Simulation summary

With r2SCAN, we obtain for Sr3CaMg3 (space group Cmmm, No. 65) an energy above the hull (EAH) of 93 meV/atom, a cohesive energy per atom of 1.79 eV per atom, a N(EF) of 0.78 per eV per atom, a band-structure Sommerfeld coefficient γ_band of 12.88 mJ/(mol K²) and a density ρ of 2.26 g cm⁻³. Calculations on Sr6RhPt2 (space group P-31m, No. 162) with r2SCAN yield an energy above the hull (EAH) of 47 meV/atom, a cohesive energy per atom of 3.57 eV per atom, a N(EF) of 0.45 per eV per atom, a band-structure Sommerfeld coefficient γ_band of 9.63 mJ/(mol K²), a density ρ of 5.13 g cm⁻³ and a formation energy E_f calculated with spin–orbit coupling (SOC) of -0.466 eV per atom. Calculations on YPd6O8 (space group Fm-3m, No. 225) with r2SCAN yield an energy above the hull (EAH) of 12 meV/atom, a cohesive energy per atom of 4.57 eV per atom, a N(EF) of 0.63 per eV per atom, a band-structure Sommerfeld coefficient γ_band of 22.4 mJ/(mol K²) and a density ρ of 6.44 g cm⁻³. Calculations on ScRuSn (space group P4/nmm, No. 129) with r2SCAN yield an energy above the hull (EAH) of 59 meV/atom, a cohesive energy per atom of 5.13 eV per atom, a N(EF) of 0.61 per eV per atom, a band-structure Sommerfeld coefficient γ_band of 4.35 mJ/(mol K²), a density ρ of 7.14 g cm⁻³ and a formation energy E_f calculated with spin–orbit coupling (SOC) of -0.597 eV per atom.